First-principles data

PuI2Br (Immm); HSE06; calculated direct band gap: 2.89 eV
Ba6Au3Bi (No. 11); r2SCAN; ρλ product along the least favorable axis: 88.8 ×10⁻¹⁶ Ω m²